Calculated properties

Q: What does r²SCAN+rVV10 give for C6H6FeN3O2S [P-1]?
A: The enthalpy of formation is -0.1 eV atom⁻¹.

Q: What does r²SCAN+rVV10 give for C12H11Br2NO2 [P-1]?
A: The me* (19° from [100]) is 11 m_e, the me* at 8° from c is 14 m_e and the electron effective mass at 19° from the normal to the ac plane is 21 m_e.

Q: What does r²SCAN + spin-orbit coupling give for alpha-PbO2 (remark: The undoped crystal's own electrons and holes change the coefficient by 10 μV/K or more up to 10²¹ per cm³ at 300 K, up to 10²¹ at 600 K and up to 10²¹ at 900 K, and the second set's often at heavier doping and lower temperature too. Those values, of which some even have their sign reversed, hang on the overlap, and on giving electrons and holes the same relaxation time. r2SCAN can close a real gap)?
A: The undoped a-axis Seebeck coefficient at room temperature is -54 μV/K, the undoped a-axis Seebeck coefficient at 600 K is -57 μV/K, the undoped a-axis Seebeck coefficient at 900 K is -60 μV/K, the Seebeck coefficient along b at zero doping and T = 300 K is -22 μV/K, the Seebeck coefficient along b at zero doping and T = 600 K is -49 μV/K and the Seebeck coefficient along b at zero doping and T = 900 K is -60 μV/K.

Q: What does DFT (PBEsol) give for Sr3V2O8 [R-3m] (-2.4% biaxial strain in the (0001) plane)?
A: The lowest optical-branch frequency at the BZ center (negative for an imaginary mode) is -54.90 1/cm, the ⟨ε∞⟩ is 3.998, the directionally averaged long-wavelength refractive index is 2.000 and the ne − no is 0.008.

Q: What does PET-OMat-S (machine-learned potential) give for the rubidium gold silicide RbAu3Si [R3m] (under biaxial strain of +0.5% in the (11-20) plane)?
A: The lowest optical-branch frequency at the BZ center (negative for an imaginary mode) is 31.12 1/cm.

Q: What does DFT (r2SCAN) give for the Hf-Mn-Rh compound HfMnRh2 [P4/mmm]?
A: The plasma energy ħω_p is 3.97 eV, the square root of the mean-square Fermi velocity is 6.10 ×10⁵ m/s, the ρ0λ product is 20.7 ×10⁻¹⁶ Ω m², the minimum unscreened plasma frequency is 3.36 eV, the largest principal plasma frequency is 4.96 eV and the ρ0λ along the best axis is 12.5 ×10⁻¹⁶ Ω m².

Task: estimate the DFT-LDA result for the hafnium oxide HfO2 [Pbcn] (remark: doubtful).
Answer: reciprocal of the direction-averaged inverse hole effective mass 3.838 m_e

Q: What does r²SCAN+rVV10 shifted to the HSE06 gap give for Sr8P5Cl [I-4]?
A: The calculated offset of the absorption onset above the band gap is 0.12 eV, the E_onset (direct absorption, α = 10/μm) is 2.67 eV, the 589 nm absorption coefficient due to k-conserving transitions is 0.00 per μm and the ideal PCE at 0.5 μm absorber thickness (direct transitions only) is 16.0 %.